DFT results

triclinic CoY6Cl10 [P-1] by r²SCAN+rVV10 → cell volume per atom 26.7 A^3/atom
orthorhombic Ga5Ir6Fe [Immm] by r2SCAN meta-GGA → cell volume per atom 13.8 A^3/atom
rhombohedral SrLi2K2P2 [R-3m], -1% biaxial strain in the (0001) plane by r2SCAN meta-GGA → cell volume per atom 30.7 A^3/atom
RuAl6 [Cmcm] by r2SCAN meta-GGA → cell volume per atom 15.5 A^3/atom